Formula	Space group	Method	Result
cerium iridium copper germanide (CeIrCuGe2)	P4/nmm, no. 129	DFT (PBE)	unit cell volume 182.8 Å³; number of atoms in the cell 10
cobalt antimonide (CoSb3)	Im-3, no. 204	PET-MAD-S 1.6 (machine-learned potential)	unit cell volume 743.8 Å³; number of atoms in the cell 32
La4FeSb2S10	Pbcm, no. 57	DFT (r2SCAN)	unit cell volume 1549 Å³; number of atoms in the cell 68; volume per atom 22.78 Å³
radium beryllium phosphide (RaBe2P2)	I4/mmm, no. 139	DFT (r2SCAN)	unit cell volume (10 atoms) 189.2 Å³
beta-Co	-	MEAM (force field)	unit cell volume 44.23 Å³; number of atoms in the cell 4
intermetallic LuCuGa	P63/mmc, no. 194	BEEF-vdW	unit cell volume 111.8 Å³; number of atoms in the cell 6
Na2Sr(SO4)2	R-3m, no. 166	DFT (r2SCAN)	unit cell volume (hexagonal axes) 475.0 Å³; number of atoms in the cell 39
ScNbNi2Sn2	I-42d	r2SCAN+rVV10	unit cell volume 432.7 Å³; number of atoms in the cell 24
Rb2LiTlI4	P2/m	r2SCAN+rVV10+SOC	unit cell volume (8 atoms) 331.7 Å³; volume per atom 41.46 Å³
WCrB8	C2/m	DFT (PBE)	unit cell volume 161.0 Å³; number of formula units Z 2
AlGaN2	P3m1	DFT-LDA	unit cell volume 42.42 Å³; number of atoms in the cell 4
Bi4ZrSi5O18	Pm, no. 6	hybrid DFT (HSE06)	unit cell volume 405.4 Å³; number of atoms in the cell 28